Simulation summary

wurtzite aluminum nitride, Sc_Al-Zr_Al by HSE06 => spin magnetic moment in the +1 charge state 0 Bohr magnetons, spin magnetic moment in the 0 charge state 1 Bohr magnetons, spin magnetic moment in the -1 charge state 2 Bohr magnetons